First-principles data

r2SCAN predicts that Y2MnN3 (Immm) has a unit cell volume (12 atoms) of 154.3 Å³.
r2SCAN+rVV10 gives LiLaIn2Br6 (P21/c) a volume of the unit cell (20 atoms) of 634.8 Å³.
r2SCAN+rVV10 predicts that Cs$_2$AgVS$_4$ (Fddd) has a volume of the unit cell (Z = 8) of 1939 Å³ and a volume per atom of 30.30 Å³.
MACE-MPA-0 (machine-learned potential) predicts that Zn2Sc2AlGaO8 (Pm) has a unit cell volume of 159.8 Å³, a number of formula units Z of 1 and a volume per atom of 11.42 Å³.
HSE06 predicts that CsRbPtBi$_2$ (Cmcm) has a unit cell volume of 804.6 Å³ and a number of formula units Z of 4.
r2SCANh gives BaPbTi$_2$O$_6$ (P4mm) a cell volume of 126.5 Å³ and a number of formula units Z of 1.
r2SCAN gives Bi$_2$TeSe$_2$ (R3m) a unit cell volume (hexagonal axes) of 483.4 Å³ and a number of formula units Z of 3.
r2SCAN predicts that AgGaI$_4$ (I-4) has a volume of the conventional unit cell (Z = 2) of 495.0 Å³ and a volume per atom of 41.25 Å³.
r2SCAN gives Ti$_2$V$_3$B$_6$ (Cmmm) a volume of the unit cell of 201.3 Å³ and a number of formula units Z of 2.
PBEsol predicts that Ag3CuAl4 (P4/mmm) has a cell volume of 123.6 Å³, a number of atoms in the cell of 8 and a volume per atom of 15.45 Å³.
r2SCAN gives CaPbZr$_2$O$_6$ (I-42m) a conventional cell volume (Z = 2) of 272.2 Å³.
PBEsol predicts that NaYbS$_2$ (R-3m) has a unit cell volume (hexagonal axes) of 255.1 Å³ and a number of atoms in the cell of 12.